Computed values

HSE06+SOC predicts that TiRuRhAl [F-43m] has a S (undoped, τ ∝ 1/DOS, 300 K) of 693 μV K⁻¹, a S (undoped, τ ∝ 1/DOS, 600 K) of 357 μV K⁻¹ and a S (undoped, τ ∝ 1/DOS, 900 K) of 256 μV K⁻¹.